Simulation summary

Within r²SCAN, RaSrMgWO6 in F-43m, no. 216 is found to have an energy above the ground-state hull of 23 meV atom⁻¹, a cohesive energy (E_coh) of 5.94 eV/atom, a density ρ of 7.75 g/cc and a formation enthalpy with spin-orbit coupling of -2.935 eV/atom.
Within r²SCAN, Cu14AlSi in Amm2, no. 38 is found to have a Fermi-level density of states of 0.32 per eV per atom.
Within r2SCAN+U, Cu6TaO8 in F222 is found to have a net μ_spin (SOC) of 1.01 μB per formula unit.
Within r²SCAN, Mn4Co2Bi in Cmcm, no. 63 is found to have a magnetic moment per atom of 0.00 μB/atom.
InSnGeN3 in Pna21 (no spin) was studied in r2SCAN+rVV10, where its ΔH_f equals -0.08 eV/atom.
A Tb dopant on a Ca site in CaCuAs in P63/mmc, no. 194 (in the growth regime where the defect forms most readily) was studied in r2SCAN with HSE06 band edges, where its formation energy with the Fermi level at midgap equals 1.05 eV.
Within r²SCAN, BaCa8 in I4/mmm, no. 139 is found to have an electric field gradient V_zz at Ba of -1.33 ×10²¹ V/m², an electric field gradient asymmetry η at the barium nucleus of 0.00, a magnitude of e²qQ/h at the Ba site of 7.56 MHz and a Ba NQR frequency ν_NQR (highest line) of 3.78 MHz.
Within r²SCAN, Sc3RhPd2Ga3 in P-62m, no. 189 is found to have a L* of 77, a CIELAB red-green coordinate a* of -3, a CIELAB yellow-blue coordinate b* of 6 and a chroma C* of 6.